DFT results

Crystal; Space group; Functional; Result
CsCuMgTe2; I-4m2; PBE; "cell volume 324.4 Å³; number of formula units Z 2"
monoclinic ordered Sn0.125Si0.875C; Cm; GFN1-xTB (tight binding); volume of the conventional unit cell (32 atoms) 368.0 Å³
monoclinic RhCa2Si; P21/c; r2SCAN; "unit cell volume 381.0 Å³; number of formula units Z 4; volume per atom 23.81 Å³"
trigonal Pt2RhFe5; P3m1; MACE-MPA-0 (machine-learned potential); cell volume (Z = 1) 108.2 Å³
rhombohedral B2PSb; R3m; r2SCAN; unit cell volume (hexagonal axes, Z = 3) 178.0 Å³
orthorhombic Pd2Pt; Immm; PBE; "volume of the unit cell 92.20 Å³; number of atoms in the cell 6"
rhombohedral SnGeSSe; R3m; r2SCAN; conventional cell volume (hexagonal axes, 12 atoms) 296.1 Å³
tetragonal InAu2Y; I4/mmm; r2SCAN; "cell volume 167.9 Å³; number of formula units Z 2"
HfTa2WC4; R3m; LAK; "volume of the unit cell (hexagonal axes) 273.7 Å³; number of atoms in the cell 24"
hexagonal Mn7Ge4; P63/mmc; r2SCAN; "unit cell volume 322.5 Å³; number of atoms in the cell 22; volume per atom 14.66 Å³"
trigonal Cd5BeS4Te2; P3m1; MACE-MPA-0 (machine-learned potential); volume of the unit cell (12 atoms) 327.9 Å³
Sr3ZrRuO7; I4mm; r2SCAN+D3(BJ); conventional cell volume (Z = 2) 334.5 Å³
monoclinic La16As2O16Te3Se2; C2/m; r2SCAN+rVV10; "volume of the conventional unit cell (78 atoms) 1705 Å³; volume per atom 21.86 Å³"
orthorhombic Al3Cu2NiHfSc2; Amm2; PET-OMat-S (machine-learned potential); unit cell volume (18 atoms) 293.6 Å³
monoclinic Ni4B3; -; r2SCAN; "unit cell volume 233.5 Å³; number of formula units Z 4; volume per atom 8.339 Å³"
AgAuSn2; P-3m1; PBEsol; volume of the unit cell (Z = 1) 90.22 Å³
Ag7In; Fm-3m; PET-OMat-S (machine-learned potential); "unit-cell volume 589.0 Å³; number of atoms in the cell 32"
orthorhombic Zn3TeO2; Cmc21; PET-MAD-S 1.6 (machine-learned potential); "unit cell volume (24 atoms) 378.5 Å³; volume per atom 15.77 Å³"
Pd4MnNi4; I4/mmm; r2SCAN; unit cell volume (Z = 2) 233.6 Å³
rhombohedral Cr2MnCuO6; R3; r2SCAN+U; "unit cell volume (hexagonal axes, Z = 3) 290.1 Å³; volume per atom 9.670 Å³"
Ti3B2; P4/mbm; PBEsol; cell volume V (10 atoms) 114.6 Å³
cubic BaB2H8; Fm-3m; r2SCAN; unit cell volume (44 atoms) 417.6 Å³
cubic Al2Th; Fd-3m; r2SCAN; conventional cell volume (24 atoms) 519.1 Å³
TiV2C2; Immm; GAM; "volume of the unit cell 108.2 Å³; number of atoms in the cell 10"
orthorhombic PtMoB2; Pnma; PBEsol; "volume of the conventional unit cell 170.4 Å³; number of atoms in the cell 16; volume per atom 10.65 Å³"
La2Ni3Sb4; P-4m2; r2SCAN; "unit cell volume 202.4 Å³; number of formula units Z 1"
cubic In2Mg6N; Fm-3m; r2SCAN; "volume of the unit cell (Z = 4) 689.0 Å³; volume per atom 19.14 Å³"
orthorhombic ordered In0.5Al0.5N; Pna21; PET-OMAD-S (machine-learned potential); "unit cell volume (16 atoms) 203.8 Å³; volume per atom 12.73 Å³"
GeSn3; Pmmn; PBEsol; "cell volume V (8 atoms) 252.1 Å³; volume per atom 31.52 Å³"
tetragonal Pb5SSe3Te; I4mm; HSE06; "volume of the conventional unit cell 605.6 Å³; number of formula units Z 2"
B2 GaCo; -; r2SCAN; cell volume (2 atoms) 23.30 Å³
tetragonal Zn4RbAs3; P4/mmm; r2SCAN; "conventional cell volume 179.2 Å³; number of formula units Z 1"